Computed values

Mo₃AsP₂ (P-6m2, No. 187), same cell size and shape as Ta₃AsP₂
functional: DFT (PBEsol)
density of states within about 0.2 eV of the Fermi energy: 0.492 states/eV per atom
ħω_p (directional average): 4.942 eV
ħω_p,ab: 4.657 eV
c-axis Drude plasma frequency: 5.468 eV
orientationally averaged ρλ figure of merit: 11.72 10⁻¹⁶ Ω m²
basal-plane ρλ: 12.90 10⁻¹⁶ Ω m²

TiNb₂Cr (P4/mmm, No. 123)
functional: DFT (PBEsol)
density of states within about 0.2 eV of the Fermi energy: 1.494 states/eV per atom
avg. Fermi velocity v_F: 3.466 10⁵ m/s

Ti₃Nb₂C₄ (C2/m, No. 12), -3.6% (010) biaxial strain
functional: DFT (PBEsol)
density of states within about 0.2 eV of the Fermi energy: 0.336 states/eV per atom
strain energy: 54.39 meV atom⁻¹
average of the two in-plane principal stresses (tension taken as positive): -21.67 GPa

La₃Zn₂Al, thin (110)-oriented layer, thickness t ≈ 13 Å
functional: optB88-vdW
density of states within about 0.2 eV of the Fermi energy: 0.861 states/eV per atom

Pd3Co4Ni (Pm)
functional: DFT (r2SCAN)
density of states within about 0.2 eV of the Fermi energy: 0.811 states/eV per atom
spin polarization near the Fermi level: -68.68 %
maximum site-projected spin moment: 2.091 μ_B

MnFeB8 (P2/m)
functional: DFT (r2SCAN)
density of states within about 0.2 eV of the Fermi energy: 0.169 states/eV per atom
spin polarization near the Fermi level: -25.00 %
G_VRH: 238.0 GPa
Hill-averaged Young's modulus: 557.7 GPa
maximum site-projected spin moment: 0.687 μ_B
ν_H: 0.172

ZnZr (P-3m1), on the lattice of MgZr
functional: LAK
density of states within about 0.2 eV of the Fermi energy: 0.666 states/eV per atom
avg. Fermi velocity v_F: 3.208 10⁵ m/s

CrIr₅ (Cmmm, No. 65), (010) face, film 5.7 angstroms in thickness
functional: DFT (PBEsol)
density of states within about 0.2 eV of the Fermi energy: 1.093 states/eV per atom
spin polarization near the Fermi level: 15.96 %
maximum site-projected spin moment: 0.879 μ_B

LaCoSb (I4₁md, No. 109)
functional: DFT-LDA
density of states within about 0.2 eV of the Fermi energy: 1.038 states/eV per atom

HfMoNiGa₅ (Pmm2, No. 25)
functional: DFT (PBEsol)
density of states within about 0.2 eV of the Fermi energy: 0.524 states/eV per atom

ScTiRe4 (F-43m)
functional: r2SCAN+rVV10
density of states within about 0.2 eV of the Fermi energy: 0.908 states/eV per atom

CuCoSn4 (I422)
functional: WC
density of states within about 0.2 eV of the Fermi energy: 0.594 states/eV per atom

CaZrIr₂ (P4/mmm, No. 123), -3% (001) biaxial strain
functional: r2SCAN+SOC
density of states within about 0.2 eV of the Fermi energy: 0.340 states/eV per atom
strain energy: 27.27 meV atom⁻¹
average of the two in-plane principal stresses (tension taken as positive): -7.324 GPa

SrCu₂Sn (R-3m, No. 166)
functional: DFT (r2SCAN)
density of states within about 0.2 eV of the Fermi energy: 0.272 states/eV per atom
avg. Fermi velocity v_F: 7.599 10⁵ m/s
ħω_p (directional average): 4.607 eV
ħω_p,ab: 5.276 eV
c-axis Drude plasma frequency: 2.830 eV
orientationally averaged ρλ figure of merit: 20.16 10⁻¹⁶ Ω m²

rock-salt InSe (Fm-3m, No. 225)
functional: vdW-DF3-opt2
density of states within about 0.2 eV of the Fermi energy: 0.510 states/eV per atom
avg. Fermi velocity v_F: 8.227 10⁵ m/s

Ti₃Co₂NiSi₃ (P3m1, No. 156)
functional: DFT (PBEsol)
density of states within about 0.2 eV of the Fermi energy: 0.690 states/eV per atom